Simulation summary

Crystal & Symmetry & System & Functional & Gd isomer shift relative to the SmPd$_{3}$ source [mm/s] & Mössbauer quadrupole coupling of gadolinium [mm/s] & Electric field gradient V$_{zz}$ at Gd [×10²¹ V/m²] & EFG asymmetry parameter η at the Gd site \\
\hline
tetragonal Sn$_{2}$CdGd & P4/mmm & 155Gd Mössbauer spectrum & r2SCAN meta-GGA & 0.63 & -0.76 & -1.74 & 0.00 \\
NaEuGdH6 & P3 & 155Gd Mössbauer spectrum & r2SCAN meta-GGA & 0.47 & -4.08 & -9.26 & 0.00 \\
hexagonal GdO$_{3}$H$_{3}$ & - & 155Gd Mössbauer spectrum & r2SCAN meta-GGA & 0.58 & -3.41 & -7.74 & 0.00 \\
triclinic GdNaP$_{2}$S$_{6}$ & P-1 & 155Gd Mössbauer spectrum & r2SCAN meta-GGA & 0.60 & -3.20 & -7.27 & 0.88 \\
hexagonal Rh$_{3}$GdSi$_{2}$ & P6/mmm & 155Gd Mössbauer spectrum & r2SCAN meta-GGA & 0.45 & 3.51 & 7.98 & 0.00 \\